{"formula": "rutile tin(IV) oxide", "case": "-2.25% biaxial strain in the (100) plane, other dimensions held", "xc": "GLLB-SC", "reciprocal of the direction-averaged inverse hole effective mass [m0]": 1.685}
{"formula": "rhombohedral C3H12AlN", "sg": "R3m, No. 160", "xc": "HISS", "remark": "doubtful", "reciprocal of the direction-averaged inverse hole effective mass [m0]": 3.695}
{"formula": "Ge6SeS5", "sg": "Cm", "xc": "rVV10", "remark": "doubtful: it relaxed to a cell whose proportions differ from the given one's by over 8%", "reciprocal of the direction-averaged inverse hole effective mass [m0]": 0.681, "G_VRH [GPa]": 18.60, "Young's modulus (Voigt–Reuss–Hill average) [GPa]": 46.76, "maximum zone-centre phonon frequency ω_max of the modelled cell [cm-1]": 316.1, "alloy formation enthalpy from the R-3m parent compounds GeSe and GeS [meV/atom]": 0.935, "ν_H": 0.257}
{"formula": "triclinic C16H10ZnN4O2", "sg": "P-1, No. 2", "case": "at 3 GPa", "xc": "LAK", "reciprocal of the direction-averaged inverse hole effective mass [m0]": 1.736}